Simulation summary

According to DFT-LDA, Ca2CrO3Cl (P4/nmm, no. 129) (remark: without LO-TO splitting) has a maximum zone-center phonon frequency (no LO-TO splitting) of 732 1/cm. At the DFT (PBEsol) level, Rb2HgGeSe4 (I-42m, no. 121) (-0.5% biaxial strain in the (100) plane) (remark: without LO-TO splitting) shows a maximum zone-center phonon frequency (no LO-TO splitting) of 264 1/cm. According to rigid-ion Morse (force field), barium scandium oxide (Ba2Sc2O5) (C2/m, no. 12) (remark: without LO-TO splitting) has a maximum zone-center phonon frequency (no LO-TO splitting) of 753 1/cm. At the DFT (r2SCAN) level, intermetallic NiAlCu2 (I-4m2, no. 119) (remark: without LO-TO splitting) shows a maximum zone-center phonon frequency (no LO-TO splitting) of 317 1/cm. At the PET-OMat-S (machine-learned potential) level, niobium nickel germanide (NbNiGe) (P4/nmm, no. 129) (remark: without LO-TO splitting) shows a maximum zone-center phonon frequency (no LO-TO splitting) of 295 1/cm. According to hybrid DFT (HSE06), barium scandium oxide (Ba3Sc2O6) (I4/mmm, no. 139) (remark: without LO-TO splitting) has a maximum zone-center phonon frequency (no LO-TO splitting) of 645 1/cm. At the DFT (r2SCAN) level, calcium zirconium titanium oxide (Ca2ZrTiO6) (P21/c, no. 14) (remark: without LO-TO splitting) shows a maximum zone-center phonon frequency (no LO-TO splitting) of 789 1/cm. According to r²SCAN+rVV10, InSb2Se (C2/m) (remark: has imaginary modes; without LO-TO splitting) has a maximum zone-center phonon frequency (no LO-TO splitting) of 202 1/cm. According to DFT (PBEsol), Na2Cu2ZrTe4 (C2/m) (remark: without LO-TO splitting) has a maximum zone-center phonon frequency (no LO-TO splitting) of 198 1/cm. According to Stillinger-Weber (force field), Zn2STe (P3m1, no. 156) (-2.4% biaxial strain in the (11-20) plane) (remark: without LO-TO splitting) has a maximum zone-center phonon frequency (no LO-TO splitting) of 456 1/cm. According to r²SCAN+D3(BJ), C6H4BrNO (P21, no. 4) (at 3 GPa) (remark: without LO-TO splitting) has a maximum zone-center phonon frequency (no LO-TO splitting) of 3258 1/cm. At the hybrid DFT (HSE06) level, SrPd2In (P63/mmc) (+1% uniaxial strain along [11-20], other dimensions held) (remark: without LO-TO splitting) shows a maximum zone-center phonon frequency (no LO-TO splitting) of 174 1/cm.